Simulation summary

At the DFT (r2SCAN) level, NaCl-type gallium(II) telluride (GaTe) shows a convex hull distance ΔE_hull of 229 meV/atom, a cohesive energy of the solid of 2.77 eV per atom, a DOS at the Fermi level of 0.37 per eV per atom, an unenhanced Sommerfeld coefficient γ of 1.76 mJ/(mol K²), a crystallographic density Dx of 6.52 g/cc and an E_form (SOC) of -0.211 eV per atom. Experimentally, GaTe (C2/m) has a formation enthalpy of -78.8 kJ/mol (298 K, calorimetry). Experimentally, GaTe (monoclinic, C2/m) has a density of 5.44 g/cm³.